{"compound": "Ba₂SbSnTe₅", "space_group": "Cmc2₁", "method": "r²SCAN+rVV10", "ΔE_hull [meV per atom]": 33, "E_coh per atom [eV per atom]": 3.60, "N(E_F) [per eV per atom]": 0.24, "bare linear specific-heat coefficient γ_b [mJ/(mol K²)]": 5.13, "density [g/cm^3]": 5.79, "formation energy with SOC [eV per atom]": -1.015}
{"compound": "GaRhSr₄", "space_group": "C2/c", "method": "r²SCAN", "ΔE_hull [meV per atom]": 92, "E_coh per atom [eV per atom]": 2.83, "N(E_F) [per eV per atom]": 0.43, "bare linear specific-heat coefficient γ_b [mJ/(mol K²)]": 6.06, "density [g/cm^3]": 4.16}
{"compound": "FeAl", "space_group": "P21/m", "method": "r²SCAN", "ΔE_hull [meV per atom]": 24, "E_coh per atom [eV per atom]": 4.35, "N(E_F) [per eV per atom]": 0.53, "bare linear specific-heat coefficient γ_b [mJ/(mol K²)]": 2.50, "density [g/cm^3]": 5.41, "observed": "FeAl (Pm-3m): density = 5.56 g/cm³"}
{"compound": "GaIrSc₂", "space_group": "P4/mmm", "method": "r²SCAN", "ΔE_hull [meV per atom]": 15, "E_coh per atom [eV per atom]": 5.39, "N(E_F) [per eV per atom]": 0.54, "bare linear specific-heat coefficient γ_b [mJ/(mol K²)]": 5.08, "density [g/cm^3]": 8.29, "formation energy with SOC [eV per atom]": -0.878}
{"compound": "MoPt₃", "space_group": "Pm3̄m", "system": "(001) biaxial strain, ε = +1.5%", "method": "PBEsol+DMFT", "Sommerfeld parameter γ [mJ/(mol K²)]": 20.948}
{"compound": "PS₃U₄", "space_group": "R3̄m", "method": "r²SCAN", "ΔE_hull [meV per atom]": 2, "E_coh per atom [eV per atom]": 5.94, "N(E_F) [per eV per atom]": 0.85, "bare linear specific-heat coefficient γ_b [mJ/(mol K²)]": 16.08, "density [g/cm^3]": 10.24, "formation energy with SOC [eV per atom]": -1.677}
{"compound": "NbPtSe₂Te₂", "space_group": "P3̄m1", "method": "PBEsol+DMFT", "Sommerfeld parameter γ [mJ/(mol K²)]": 8.364}
{"compound": "C₃H₅KN₂O₅", "space_group": "Pnnm", "method": "r²SCAN+rVV10", "constant-volume heat capacity (Cv, 50 K) [J/(mol K)]": 48, "constant-volume heat capacity (Cv, 100 K) [J/(mol K)]": 98, "constant-volume heat capacity (Cv, 200 K) [J/(mol K)]": 155, "constant-volume heat capacity (Cv, 298 K) [J/(mol K)]": 197, "constant-volume heat capacity (Cv, 600 K) [J/(mol K)]": 277, "constant-volume heat capacity (Cv, 1000 K) [J/(mol K)]": 326}
{"compound": "CoNi", "space_group": "P4/nmm", "system": "superlattice with a 4 + 4 repeat", "method": "PBEsol+DMFT", "Sommerfeld parameter γ [mJ/(mol K²)]": 27.16}
{"compound": "OPt₂Sc₆", "space_group": "P2₁/c", "method": "r²SCAN", "ΔE_hull [meV per atom]": 38, "E_coh per atom [eV per atom]": 5.66, "N(E_F) [per eV per atom]": 0.29, "bare linear specific-heat coefficient γ_b [mJ/(mol K²)]": 6.21, "density [g/cm^3]": 6.74, "formation energy with SOC [eV per atom]": -1.392}
{"compound": "W2MoTe4S2", "space_group": "P3m1", "method": "r²SCAN+rVV10", "ΔE_hull [meV per atom]": 102, "E_coh per atom [eV per atom]": 4.67, "N(E_F) [per eV per atom]": 0.06, "bare linear specific-heat coefficient γ_b [mJ/(mol K²)]": 1.17, "density [g/cm^3]": 8.14, "formation energy with SOC [eV per atom]": -0.323}
{"compound": "Ag₂RuSc₂", "space_group": "I4/mmm", "method": "r²SCAN", "ΔE_hull [meV per atom]": 0.0, "E_coh per atom [eV per atom]": 4.47, "N(E_F) [per eV per atom]": 0.49, "bare linear specific-heat coefficient γ_b [mJ/(mol K²)]": 5.75, "density [g/cm^3]": 7.62}